Computed values

Al3BMgO9Si in Pnma (T = 600 K) was studied in r²SCAN, where its phonon frequency at 50% of cumulative κ_lat (grain size 100 nm) equals 112 cm^-1 and its phonon frequency at 90% of cumulative κ_lat (grain size 100 nm) equals 343 cm^-1.